Calculated properties

ZnGa4ON4 (space group R3m); r2SCAN meta-GGA; magnetic moment 0.00 μB/formula unit
tetragonal NdMnTi2O6 (space group P4_2/nmc); r2SCAN meta-GGA (remark: 4f moments left out; the magnetic order is undecided); magnetic moment 1.0 μB/formula unit